Simulation summary

## rhombohedral AuSbO2 in R-3m
SCAN results
cell volume V (hexagonal axes): 206.2 Å³
number of atoms in the cell: 12

## rhombohedral ordered In0.5Ga0.5S0.75Se0.25 in R3m
r2SCAN+D3(BJ) results
cell volume V (hexagonal axes): 592.4 Å³
number of atoms in the cell: 24
volume per atom: 24.68 Å³

## tetragonal V3Cr5 in P4/mmm
PBEsol results
cell volume V (8 atoms): 93.73 Å³

## rhombohedral InGa5NP4As in R3
HSE06 results
cell volume V (hexagonal axes): 712.1 Å³
number of formula units Z: 3

## hexagonal Mg3Zn4Si2 in P-62m
HSEsol+SOC results
cell volume V (Z = 1): 149.7 Å³

## ScCoH3 in Cmcm
LDA results
cell volume V: 145.4 Å³
number of formula units Z: 4

## cubic PdSnTe in F-43m
HISS+SOC results
cell volume V (Z = 4): 293.7 Å³

## tetragonal ordered CdGe0.5Si0.5As2 in I-42m
PBEsol results
cell volume V: 391.7 Å³
number of atoms in the cell: 16

## orthorhombic Mg14ZrSn in Amm2
r2SCAN results
cell volume V (32 atoms): 715.5 Å³

## rhombohedral ordered Sn0.5Ge0.5Te in R3m
r2SCAN results
cell volume V (hexagonal axes, 12 atoms): 394.9 Å³
volume per atom: 32.91 Å³

## LiMn3O6 in C2/m
r2SCAN results
cell volume V: 213.0 Å³
number of atoms in the cell: 20

## orthorhombic Ru63Zn in Fmm2
r2SCAN results
cell volume V (256 atoms): 3456 Å³

## monoclinic K2MgSiS4 in C2
r2SCAN results
cell volume V: 433.3 Å³
number of atoms in the cell: 16

## CsSnH in P21/m
HSE06 results
cell volume V (Z = 2): 207.5 Å³
volume per atom: 34.59 Å³

## monoclinic KBBr3 in P21/c
r2SCAN+rVV10 results
cell volume V (Z = 4): 546.2 Å³

## triclinic C8H11Cl2O2PPd in P-1
r2SCAN+rVV10 results
cell volume V (Z = 2): 557.5 Å³

## trigonal Bi2O2S (bismuth oxysulfide) in P-3m1
r2SCAN results
cell volume V: 92.45 Å³
number of atoms in the cell: 5

## trigonal TiHfCP in P3m1
revTPSS results
cell volume V: 55.15 Å³
number of atoms in the cell: 4

## TbMg4O(BO3)3 in Cm
PBE0 results
cell volume V: 367.2 Å³
number of atoms in the cell: 36
volume per atom: 10.20 Å³

## monoclinic RbLiMg3O4 in Cm
LDA results
cell volume V: 218.4 Å³
number of formula units Z: 2

## tetragonal Ir3Co in I4/mmm
LDA results
remark: doubtful
cell volume V: 103.1 Å³
number of formula units Z: 2

## MnPd5As in P4/mmm
r2SCAN results
cell volume V (Z = 1): 109.0 Å³

## Rh6CuIn3Ga2 in Cmmm
r2SCAN results
cell volume V (Z = 2): 357.4 Å³

## SbInSe2Te in R3m
PBE+D3(BJ) results
cell volume V (hexagonal axes, 15 atoms): 411.8 Å³

## ScInS3 in P21/m
PET-OMat-S+D3(BJ) (machine-learned potential) results
cell volume V (10 atoms): 235.2 Å³

## thortveitite-type Cd2As2O7 in C2/m
PBE0 results
cell volume V: 304.5 Å³
number of atoms in the cell: 22

## RbNaCa2P2 in P4mm
MS1 results
cell volume V: 189.1 Å³
number of formula units Z: 1

## orthorhombic FeNiGe4 in Cmmm
PBEsol results
cell volume V: 199.4 Å³
number of atoms in the cell: 12

## tetragonal TaMo2 in I4/mmm
PBEsol results
cell volume V (6 atoms): 96.13 Å³

## Gd(OH)3 in P63/m
r2SCAN results
cell volume V: 125.6 Å³
number of atoms in the cell: 14

## tetragonal ordered CsMg0.5Cd0.5As in P-4m2
TPSS results
cell volume V (6 atoms): 194.5 Å³

## CaGaSiH in P3m1
PET-MAD-S 1.6 (machine-learned potential) results
cell volume V: 68.06 Å³
number of formula units Z: 1
volume per atom: 17.01 Å³